Task: estimate the DFT (PBE) result for Na3Mn2Sb2As2 (P4mm).
Answer: maximum local magnetic moment 3.50 μB, magnetisation μ0M 0.00 T, magnitude of the spin polarization at the Fermi level 0.0 % and energy change from FM to the most stable non-FM ordering -351 meV per magnetic atom

Q: What does r2SCAN meta-GGA give for U2Pt2In (P4/mbm) (remark: the magnetic order is undecided)?
A: The maximum local magnetic moment is 2.17 μB, the magnetisation μ0M is 0.00 T, the magnitude of the spin polarization at the Fermi level is 0.0 % and the energy change from FM to the most stable non-FM ordering is -10 meV per magnetic atom.

Q: What does r2SCAN+U give for Ni2Co3O8 (R-3m)?
A: The maximum local magnetic moment is 1.67 μB, the magnetisation μ0M is 0.09 T and the energy change from FM to the most stable non-FM ordering is -57 meV per magnetic atom.

Q: What does r2SCAN+rVV10 give for FeAl2Cl8 (C2/m)?
A: The maximum local magnetic moment is 3.55 μB, the magnetisation μ0M is 0.00 T and the energy change from FM to the most stable non-FM ordering is -0.9 meV per magnetic atom.

Task: estimate the r2SCAN+rVV10 result for Mn2MoCl7 (P1).
Answer: maximum local magnetic moment 4.41 μB and energy change from FM to the most stable non-FM ordering -30 meV per magnetic atom

Q: What does r2SCAN+U give for MgFeO2 (C2/m)?
A: The maximum local magnetic moment is 3.40 μB, the magnetisation μ0M is 0.00 T and the energy change from FM to the most stable non-FM ordering is -12 meV per magnetic atom.

Task: estimate the r2SCAN meta-GGA result for InTaN2 (P-6m2).
Answer: maximum local magnetic moment 0.11 μB, magnetisation μ0M 0.05 T, magnitude of the spin polarization at the Fermi level 73 % and energy change from FM to the most stable non-FM ordering 8.5 meV per magnetic atom

Q: What does r2SCAN meta-GGA give for MgMn (Pm-3m)?
A: The maximum local magnetic moment is 4.19 μB, the magnetisation μ0M is 0.00 T, the magnitude of the spin polarization at the Fermi level is 0.0 % and the energy change from FM to the most stable non-FM ordering is -58 meV per magnetic atom.